Simulation summary

- CaIn15Sn4 in P4/mmm: r²SCAN shear modulus 3.8 GPa, Young's modulus 10.9 GPa, Poisson ratio 0.45, density 6.98 g/cm³, hydrostatic bulk modulus 40.3 GPa, universal anisotropy index 3.9